crystal & symmetry & method & result \\
\hline
RuCS & Pmn2$_{1}$ & DFT-PBE & unit-cell volume (6 atoms) 71.39 Å³ \\
Al$_{2}$YScO$_{6}$ & P4/mmm & DFT-PBE & unit cell volume (10 atoms) 99.18 Å³; volume per atom 9.918 Å³ \\
In$_{3}$CuSb$_{2}$S$_{2}$ & P-4m2 & PET-OMAD-S (machine-learned potential) & unit cell volume 215.9 Å³; number of atoms in the cell 8 \\
chalcopyrite AlCuTe$_{2}$ & - & DFT-HSE06 & cell volume 442.7 Å³; number of atoms in the cell 16 \\
NbScO$_{4}$ & P-4m2 & LAK & volume of the conventional unit cell (6 atoms) 66.16 Å³ \\
VFeS$_{2}$Te$_{2}$ & Cm & PBE+D3(BJ) & cell volume 226.4 Å³; number of formula units Z 2 \\
Nb2O5 & I4/mmm & SevenNet-0+D3(BJ) (machine-learned potential) & cell volume V (14 atoms) 273.3 Å³; volume per atom 19.52 Å³ \\
MgTe$_{2}$ & Pnnm & r²SCAN+rVV10 & unit cell volume (6 atoms) 180.2 Å³ \\
Zn$_{3}$HgMg$_{2}$Te$_{6}$ & P3m1 & DFT-HSE06 & cell volume V 379.1 Å³; number of formula units Z 1; volume per atom 31.59 Å³ \\
AlGa$_{4}$InP$_{6}$ & P3m1 & DFT (LDA) & cell volume V 247.1 Å³; number of formula units Z 1 \\
Al$_{3}$U & Pm-3m & PET-OMATPES (a learned potential that was trained on r²SCAN), at its own relaxed structure and not DFT's & cell volume V 78.40 Å³; number of formula units Z 1; volume per atom 19.60 Å³ \\
Ruddlesden–Popper Ta$_{2}$SrLi$_{2}$O$_{7}$ & I4/mmm & MACE-MPA-0 (machine-learned potential) & unit cell volume 296.7 Å³; number of formula units Z 2 \\
Zr$_{2}$Hf$_{2}$CN$_{3}$ & Cmmm & DFT-PBEsol & conventional cell volume 189.2 Å³; number of formula units Z 2 \\
GaMgY$_{4}$Si$_{2}$ & I4/mcm & DFT-r2SCAN & conventional cell volume (Z = 4) 759.7 Å³ \\
La4Rh4InGa & C2/m & DFT-PBEsol & unit cell volume 441.3 Å³; number of formula units Z 2 \\
HgMg$_{3}$O$_{4}$ & Pmn2$_{1}$ & DFT-r2SCAN & unit cell volume 209.1 Å³; number of formula units Z 2 \\
SnAuAg & I4mm & HISS & unit cell volume 119.4 Å³; number of formula units Z 2; volume per atom 19.90 Å³ \\
Al$_{2}$CaSe$_{4}$ & Cccm & BLYP & unit cell volume 776.3 Å³; number of atoms in the cell 28; volume per atom 27.73 Å³ \\
CuAlTi$_{2}$ & P4mm & DFT-PBEsol & volume of the conventional unit cell (Z = 1) 59.40 Å³ \\
Zn$_{3}$Ni$_{2}$Rh & P4/mmm & DFT-PBEsol & unit-cell volume (Z = 1) 72.22 Å³ \\
YBaNO & Pca2$_{1}$ & SevenNet-0+D3(BJ) (machine-learned potential) & unit cell volume (16 atoms) 340.8 Å³; volume per atom 21.30 Å³ \\
SnCoF$_{6}$ & R-3 & DFT-r2SCAN & unit cell volume (hexagonal axes, Z = 3) 320.0 Å³ \\
LaSbOSe2 & P21/c & DFT-r2SCAN & cell volume V (Z = 4) 509.4 Å³; volume per atom 25.47 Å³ \\
B2 PdCa & - & r²SCAN+rVV10 & volume of the unit cell 42.26 Å³; number of atoms in the cell 2 \\